DFT results

| crystal | symmetry | case | theory | remark | result | experimental value |
|---|---|---|---|---|---|---|
| C7H7NO3S | P-1, No. 2 | - | r2SCAN + SOC | - | spin splitting ΔE_VB 0.00 meV; valence-band linear Rashba/Dresselhaus spin-splitting coefficient 0.00 eV Å; spin splitting of the conduction band 0.00 meV; conduction-band spin-splitting coefficient α 0.00 eV Å | - |
| Ru2AuGa4 | I4/mmm | - | PET-OMat-S (machine-learned potential) | - | V/N 16.4 Å³ per atom | - |
| ScIn(PO4)2 | I-4m2 | - | r2SCAN | - | modulus of rigidity (G) 76.9 GPa; Young's modulus 200 GPa; Poisson's coefficient ν 0.30; crystallographic density D_x 4.50 g/cm³; bulk modulus under hydrostatic loading 158 GPa; elastic anisotropy index Aᵁ 1.5 | - |
| PrSn2 | Cmmm, No. 65 | - | r2SCAN | - | enthalpy of formation -0.68 eV atom⁻¹ | - |
| AgAu5Sr6 | Cmmm, No. 65 | - | r2SCAN | - | imaginary dielectric function ε_2 (interband only) at 0.5 eV 8.2; imaginary dielectric function ε_2 (interband only) at 0.75 eV 4.7; imaginary dielectric function ε_2 (interband only) at 1 eV 4.3; imaginary dielectric function ε_2 (interband only) at 1.25 eV 4.7; imaginary dielectric function ε_2 (interband only) at 1.5 eV 4.5; imaginary dielectric function ε_2 (interband only) at 2 eV 4.9 | - |
| GeK2Pt2 | C2221, No. 20 | - | r2SCAN | - | enthalpy of formation -0.41 eV atom⁻¹ | - |
| ThCr2Si2-type Co2NdP2(101) surface | - | 7.1-Å-thick slab | BEEF-vdW | - | electron work function 4.63 eV | - |
| Al5AuCo4 | P4/mmm, No. 123 | - | r2SCAN | - | per-atom electron population of the occupied Co(3d) states 8.1; occupied Co 3d band center relative to the Fermi level -2.01 eV; per-atom electron population of the occupied Au(5d) states 9.6; occupied Au 5d band center relative to the Fermi level -5.93 eV; per-atom electron population of the occupied Al(3p) states 2.3; occupied Al 3p band center relative to the Fermi level -4.52 eV | - |
| AgAlO2 | P63/mmc | +3.6% shear strain between [11-20] and [1-100] | HSE06 | - | calculated band-gap energy 2.87 eV | unstrained AgAlO2 (β, cristobalite type): band gap = 2.95 eV |
| GeSc3 | P42/n, No. 86 | - | r2SCAN | the magnetic order is undecided | maximum on-site magnetic moment 0.33 Bohr magnetons; saturation magnetisation μ_0M_s 0.20 T; absolute value of the spin polarization at E_F 1 %; energy by which FM order is favored over the best competing order 0.0 meV per magnetic atom | - |
| CdMg4S5 | I-4m2, No. 119 | T = 600 K | r2SCAN | - | κ_L along a 6.7 W m⁻¹ K⁻¹; lattice thermal conductivity κ_l in the b direction 6.7 W m⁻¹ K⁻¹; κ_ph ∥ c 2.8 W m⁻¹ K⁻¹ | - |
| Cl6Pb2Pd | P21/c, No. 14 | - | r2SCAN + SOC | The undoped crystal's own electrons and holes change the coefficient by 10 μV/K or more up to 10¹⁸ per cm³ at 900 K, and the second set's often at heavier doping and lower temperature too. Those values hang on the gap, and on giving electrons and holes the same relaxation time. r2SCAN usually makes a gap too narrow. HSE06 gives these bands a gap of 2.83 eV | Seebeck coefficient α (undoped, direction of maximum σ, T = 900 K) 331 uV/K; intrinsic Seebeck coefficient along the second most conductive axis at 900 K 232 uV/K | - |
| Si6Tc7U4 | Im-3m, No. 229 | - | r2SCAN | - | per-atom electron population of the occupied U(6d) states 3.2; occupied U 6d band center relative to the Fermi level -3.29 eV; per-atom electron population of the occupied U(5f) states 2.9; occupied U 5f band center relative to the Fermi level -1.11 eV; per-atom electron population of the occupied Tc(4d) states 6.1; occupied Tc 4d band center relative to the Fermi level -2.35 eV | - |
| cubic strontium titanium oxide | - | - | HSE06 | - | median photon energy hν for optical transitions 8.632 eV | - |
| CdGeN2 | Pna21 | - | r2SCAN | - | implicit (volume expansion) part of the temperature derivative of the energy gap at room temperature -0.10 meV/K; thermal-expansion term of the zero-point band-gap renormalisation -45 meV; thermal expansion contribution to the band gap renormalization at room temperature (including zero-point expansion) -60 meV | - |
| K3Pt4Sn4 | I-43m, No. 217 | - | r2SCAN | - | enthalpy of formation -0.50 eV atom⁻¹ | - |